Simulation summary

- Au3Ga2Bi (space group #59): DFT (r2SCAN) width of hyperbolic range 0.00 eV, mean interband ε2 from 800 to 2500 nm 58
- ζ-Ti4N3: DFT (r2SCAN) width of hyperbolic range 0.00 eV, mean interband ε2 from 800 to 2500 nm 47
- SrAu (space group #11): DFT (r2SCAN) width of hyperbolic range 0.00 eV, mean interband ε2 from 800 to 2500 nm 31
- SrMgRhCu (space group #160): DFT (r2SCAN) width of hyperbolic range 0.00 eV, mean interband ε2 from 800 to 2500 nm 18
- Sc2Rh3Al (space group #65): DFT (r2SCAN) width of hyperbolic range 0.00 eV, mean interband ε2 from 800 to 2500 nm 46
- Zr2RhZn (space group #123): DFT (r2SCAN) width of hyperbolic range 0.00 eV, mean interband ε2 from 800 to 2500 nm 37
- Mg2Au4ZnGe (space group #166): DFT (r2SCAN) width of hyperbolic range 0.00 eV, mean interband ε2 from 800 to 2500 nm 51
- Ti8In (space group #139): DFT (r2SCAN) width of hyperbolic range 0.00 eV, mean interband ε2 from 800 to 2500 nm 46